Crystal; Symmetry; Functional; Result
barium lanthanum beryllium oxide BaLa2BeO5; P2_1/c; r²SCAN; "5p orbital population per Ba atom (occupied states) 5.8; mean energy of the filled barium 5p states measured from the valence band edge -10.68 eV; 5d orbital population per La atom (occupied states) 1.2; mean energy of the filled lanthanum 5d states measured from the valence band edge -2.10 eV; 4f orbital population per La atom (occupied states) 0.2; mean energy of the filled lanthanum 4f states measured from the valence band edge -1.24 eV"
Ti3Co2In3 intermetallic; P-62m; r²SCAN; "Ti 3d partial density of states at the Fermi level per eV per Ti atom 0.73; Co 3d partial density of states at the Fermi level per eV per Co atom 0.37; In 5s partial density of states at the Fermi level per eV per In atom 0.017; In 5p partial density of states at the Fermi level per eV per In atom 0.22"